DFT results

* InTi4GeN2 in #187: SOGGA11 mean density of states in a window of roughly ±0.2 eV centred on EF 0.636 states/eV per atom